Simulation summary

HSE06 run on NiVO2 in R-3m finished: Young's modulus calculated with HSE06 = 269 GPa, modulus of rigidity from HSE06 = 105 GPa, B = 200 GPa